Simulation summary

Na2HfSe3 (C2/m) by DFT-r2SCAN => mean atoms-in-molecules (AIM) basin volume for Na 9.4 Å^3, mean atoms-in-molecules (AIM) basin volume for Hf 13.4 Å^3, mean atoms-in-molecules (AIM) basin volume for Se 36.6 Å^3
WNBr3 (P-1) by r2SCAN+rVV10 => mean atoms-in-molecules (AIM) basin volume for W 12.2 Å^3, mean atoms-in-molecules (AIM) basin volume for N 15.1 Å^3, mean atoms-in-molecules (AIM) basin volume for Br 35.8 Å^3
Fr2K4Fe2O5 (C2/m) by r2SCAN+U => mean atoms-in-molecules (AIM) basin volume for Fr 38.7 Å^3, mean atoms-in-molecules (AIM) basin volume for K 19.7 Å^3, mean atoms-in-molecules (AIM) basin volume for Fe 16.1 Å^3, mean atoms-in-molecules (AIM) basin volume for O 18.6 Å^3
C10H14CuN2O6Se (P-1) by r2SCAN+rVV10 => mean atoms-in-molecules (AIM) basin volume for N 12.3 Å^3, mean atoms-in-molecules (AIM) basin volume for H 4.0 Å^3, mean atoms-in-molecules (AIM) basin volume for Cu 10.9 Å^3, mean atoms-in-molecules (AIM) basin volume for C 10.1 Å^3, mean atoms-in-molecules (AIM) basin volume for O 16.9 Å^3, mean atoms-in-molecules (AIM) basin volume for Se 17.9 Å^3